Computed values

- ZrScAg6 (P-6m2): GGA-PBEsol cell volume (Z = 1) 143.2 Å³, volume per atom 17.89 Å³
- CdZnSe2 (P-4m2): DFT-LDA unit cell volume 96.84 Å³, number of formula units Z 1